Formula, Symmetry, System, Theory, Remark, Result, observed
tetragonal LaHfPd6, P4/mmm, -, r2SCAN meta-GGA, -, ρ_calc 11.59 g/cm^3; formation energy ΔEcp relative to the most competing phases 5 meV atom⁻¹; cohesive energy per atom 5.21 eV/atom; density of states at the Fermi level 0.19 per eV per atom, -
"amorphous ZrO2–Y2O3–HfO2–SiO2 (51.7 mol% ZrO2, 12.4 mol% Y2O3, 23.6 mol% HfO2, 12.4 mol% SiO2)", -, -, r²SCAN+rVV10, a learned potential made the glass, volumetric mass density 6.049 g/cm^3; Young's modulus of elasticity 135.647 GPa; average coordination number of the cations 6.316; average bond length 2.140 Å; formation energy -3.664 eV/atom, -
Nb4C3O2, P-3m1, -, r2SCAN meta-GGA, -, ρ_calc 6.85 g/cm^3; formation energy ΔEcp relative to the most competing phases 142 meV atom⁻¹; cohesive energy per atom 7.25 eV/atom; density of states at the Fermi level 0.02 per eV per atom, -
orthorhombic Zn2PtO4, Imma, -, r2SCAN meta-GGA, -, ρ_calc 8.28 g/cm^3; formation energy ΔEcp relative to the most competing phases 13 meV atom⁻¹; cohesive energy per atom 4.07 eV/atom, -
amorphous Si0.66Ca0.34O0.59N0.72, -, -, r²SCAN+rVV10, a learned potential made the glass, volumetric mass density 2.933 g/cm^3; Young's modulus of elasticity 125.383 GPa; average coordination number of the cations 4.770; average bond length 2.045 Å; formation energy -2.074 eV/atom, -
rhombohedral Be3WO6, R3, -, r2SCAN meta-GGA, -, ρ_calc 5.62 g/cm^3; formation energy ΔEcp relative to the most competing phases 188 meV atom⁻¹; cohesive energy per atom 6.14 eV/atom, -
orthorhombic ordered CdPbS0.5SeTe0.5, Amm2, -, r2SCAN meta-GGA, -, ρ_calc 6.125 g/cm^3; mean nearest-neighbour (NN) spacing 2.766 Å; length of lattice vector a 4.515 Å; b-axis lattice constant 9.883 Å; lattice constant c 11.63 Å; avg. NN distance at the Pb site (4 neighbors) 2.960 Å, -
orthorhombic YC, Pna2_1, -, r²SCAN+rVV10, -, ρ_calc 4.90 g/cm^3; formation energy ΔEcp relative to the most competing phases 26 meV atom⁻¹; cohesive energy per atom 6.48 eV/atom; density of states at the Fermi level 0.31 per eV per atom, -
AuScSeS, P3m1, -, r2SCAN meta-GGA, -, ρ_calc 6.60 g/cm^3; formation energy ΔEcp relative to the most competing phases 195 meV atom⁻¹; cohesive energy per atom 4.40 eV/atom, -
Ni65Ta30B5 glass (at.%), -, -, r2SCAN meta-GGA, a learned potential made the glass; some cells are partly ordered, density d 12.3 g/cm^3, -
rhombohedral Y3Zr9Pt9Au3Sb14As2, R3, -, r2SCAN meta-GGA, -, ρ_calc 10.19 g/cm^3; cohesive energy per atom 5.05 eV/atom, -
monoclinic In2WO5, P2_1, -, r2SCAN meta-GGA, -, ρ_calc 7.89 g/cm^3; cohesive energy per atom 5.28 eV/atom, -
RhSiSe, P21/c, -, r²SCAN+rVV10, -, ρ_calc 6.83 g/cm^3; formation energy ΔEcp relative to the most competing phases 12 meV atom⁻¹; cohesive energy per atom 5.12 eV/atom, -
HgZn2S3, Fdd2, -, r2SCAN meta-GGA, -, ρ_calc 5.51 g/cm^3; formation energy ΔEcp relative to the most competing phases 21 meV atom⁻¹; cohesive energy per atom 2.76 eV/atom, -
orthorhombic FeRhO2(SO4), C222, -, r²SCAN+U+rVV10, -, ρ_calc 3.81 g/cm^3, -
NaSrTaWO6, P4mm, -, r2SCAN meta-GGA, -, ρ_calc 7.63 g/cm^3; formation energy ΔEcp relative to the most competing phases 83 meV atom⁻¹; cohesive energy per atom 6.33 eV/atom; density of states at the Fermi level 0.21 per eV per atom, -
tetragonal Ba2AgTeO6, I4/m, -, r2SCAN meta-GGA, -, ρ_calc 6.84 g/cm^3; formation energy ΔEcp relative to the most competing phases -7 meV atom⁻¹; cohesive energy per atom 4.50 eV/atom, -
orthorhombic ordered Sn0.5Ge0.5Te, Pnma, -, r²SCAN+rVV10, elastically unstable, ρ_calc 5.51 g/cm^3, -
cubic Fe, Im-3m, non-spin-polarized, r2SCAN meta-GGA, -, ρ_calc 9.14 g/cm^3; cohesive energy per atom 3.61 eV/atom; density of states at the Fermi level 2.646 per eV per atom, "Fe (Im-3m): density = 7.9 g/cm³ (99.95% pure), cohesive energy = 4.28 eV per atom"
orthorhombic Ce4NS3Cl3, Cmc2_1, -, r2SCAN meta-GGA, -, ρ_calc 4.89 g/cm^3, -
monoclinic ScSbF6, Cc, -, r²SCAN+rVV10, -, ρ_calc 3.89 g/cm^3; formation energy ΔEcp relative to the most competing phases 15 meV atom⁻¹; cohesive energy per atom 4.92 eV/atom, -
amorphous As18Te19Se63 (at.%), -, -, r²SCAN+rVV10, a learned potential made the glass, volumetric mass density 4.677 g/cm^3; Young's modulus of elasticity 15.559 GPa; mean coordination number ⟨r⟩ 2.220; average bond length 2.479 Å; formation energy 0.040 eV/atom, -
Fe56Co19W10B15 glass (at.%), -, -, r2SCAN meta-GGA, a learned potential made the glass, density d 9.29 g/cm^3, -
amorphous Co71B29, -, -, r2SCAN meta-GGA, a learned potential made the glass, density d 8.13 g/cm^3, -